{"formula": "bismuth oxysulphide", "sg": "C2/c, #15", "xc": "DFT-HSE06", "theoretical Eg [eV]": 2.14}